AlIrI₂Br₄ in C2/c, monoclinic | hybrid DFT (HSE06) | theoretical least direct gap 3.07 eV | theoretical band gap with spin-orbit coupling 2.76 eV
ordered Ba₀.₇₅Ca₀.₂₅S in Cmmm, orthorhombic | r2SCAN+rVV10 | theoretical least direct gap 2.45 eV